{"compound": "Al4In3Sr11(100) surface", "space_group": "Fm-3m", "system": "terminated by 4 Sr, with 4 Sr and 4 Al beneath and, on the other side, Sr6In4-terminated, with 4 Sr beneath", "method": "r2SCAN", "average surface energy of the two slab faces [J/m2]": 0.53, "azimuthally averaged mean surface stress (tensile > 0) [N/m]": 0.5}
{"compound": "InNi4Tm(111) surface", "space_group": "F-43m", "system": "terminated by a half layer of In, with Ni beneath and, on the other side, terminated by a half layer of In, with 3 Ni beneath", "method": "r2SCAN", "average surface energy of the two slab faces [J/m2]": 1.85, "azimuthally averaged mean surface stress (tensile > 0) [N/m]": 1.9}
{"compound": "Cr3GaN(100) surface", "space_group": "P-4m2", "system": "Cr2N-terminated, with CrGa beneath and, on the other side, CrGa-terminated, with Cr2N beneath", "method": "r2SCAN", "average surface energy of the two slab faces [J/m2]": 1.45, "azimuthally averaged mean surface stress (tensile > 0) [N/m]": 1.8}
{"compound": "SnZnZr6(100) surface", "space_group": "Pm-3", "system": "terminated by a half layer of Zr, with Zr2Zn beneath and, on the other side, terminated by a half layer of Zr, with Zr2Sn beneath", "method": "r2SCAN", "average surface energy of the two slab faces [J/m2]": 1.70, "azimuthally averaged mean surface stress (tensile > 0) [N/m]": 1.6}
{"compound": "AuNb2Sn(001) surface", "space_group": "I4/mmm", "system": "AuSn-terminated, with 2 Nb beneath and, on the other side, terminated by 2 Nb, with AuSn beneath", "method": "r2SCAN", "average surface energy of the two slab faces [J/m2]": 2.08, "azimuthally averaged mean surface stress (tensile > 0) [N/m]": 3.0}
{"compound": "Pt3V(100) surface", "space_group": "Pm-3m", "system": "VPt-terminated, with 2 Pt beneath and, on the other side, terminated by 2 Pt, with VPt beneath", "method": "r2SCAN", "average surface energy of the two slab faces [J/m2]": 2.36, "azimuthally averaged mean surface stress (tensile > 0) [N/m]": 2.5}
{"compound": "Rh2Si2Y(101) surface", "space_group": "I4/mmm", "system": "Rh-terminated, with Si beneath and, on the other side, Y-terminated, with Rh beneath", "method": "r2SCAN", "average surface energy of the two slab faces [J/m2]": 2.10, "azimuthally averaged mean surface stress (tensile > 0) [N/m]": 0.9}
{"compound": "NdFe4Al8", "space_group": "I4/mmm", "system": "(110) surface, ending in half a plane of Al over 2 Al and 2 Fe and, on the other side, ending in half a plane of Al over NdFe2", "method": "r2SCAN", "average surface energy of the two slab faces [J/m2]": 1.93, "azimuthally averaged mean surface stress (tensile > 0) [N/m]": 1.4}
{"compound": "B2GeMg2Rh5(210) surface", "space_group": "P4/mbm", "system": "Mg-terminated, with RhGe (out of Rh3Ge) and Mg beneath and, on the other side, Mg-terminated, with 2 Rh (out of Rh3Ge) and Mg beneath", "method": "r2SCAN", "average surface energy of the two slab faces [J/m2]": 2.03, "azimuthally averaged mean surface stress (tensile > 0) [N/m]": 1.9}
{"compound": "L12 Pd3Sn", "space_group": "Pm-3m", "system": "(110) surface, ending in PdSn over 2 Pd and, on the other side, ending in 2 Pd over PdSn", "method": "r2SCAN", "average surface energy of the two slab faces [J/m2]": 1.50, "azimuthally averaged mean surface stress (tensile > 0) [N/m]": 0.9}
{"compound": "Mg3NiO4", "space_group": "Pm-3m", "system": "(100) surface, ending in MgNiO2 over Mg2O2 and, on the other side, ending in Mg2O2 over MgNiO2", "method": "r²SCAN+U", "average surface energy of the two slab faces [J/m2]": 1.12, "filled surface-state position with respect to the VB maximum [eV]": 0.26, "energy of the lowest unoccupied surface state below the CBM [eV]": 0.42, "azimuthally averaged mean surface stress (tensile > 0) [N/m]": 3.3}
{"compound": "WTe2", "space_group": "Pmn21", "system": "(001) surface, ending in Te over Te and W", "method": "r²SCAN+rVV10", "average surface energy of the two slab faces [J/m2]": 0.17, "E_cleav [meV/Å^2]": 21.7, "azimuthally averaged mean surface stress (tensile > 0) [N/m]": 0.2}
{"compound": "Ge2MnRuY(001) surface", "space_group": "I-4m2", "system": "terminated by a half layer of Y, with Ge beneath", "method": "r2SCAN", "average surface energy of the two slab faces [J/m2]": 1.54, "azimuthally averaged mean surface stress (tensile > 0) [N/m]": 1.0}
{"compound": "half-Heusler BiNiTm(111) surface", "system": "Bi-terminated, with Ni beneath and, on the other side, Tm-terminated, with Ni beneath", "method": "r2SCAN", "average surface energy of the two slab faces [J/m2]": 1.51, "azimuthally averaged mean surface stress (tensile > 0) [N/m]": 1.5}
{"compound": "AuMg2PtSr(001) surface", "space_group": "I4mm", "system": "terminated by a half layer of Au, with Sr beneath and, on the other side, terminated by a half layer of Au, with 2 Mg beneath", "method": "r2SCAN", "average surface energy of the two slab faces [J/m2]": 0.93, "azimuthally averaged mean surface stress (tensile > 0) [N/m]": 0.4}
{"compound": "AlCaHSi(01-12) surface", "space_group": "P3m1", "system": "Al-terminated, with Si beneath and, on the other side, H-terminated, with Ca beneath", "method": "r2SCAN", "average surface energy of the two slab faces [J/m2]": 0.94, "azimuthally averaged mean surface stress (tensile > 0) [N/m]": 0.3}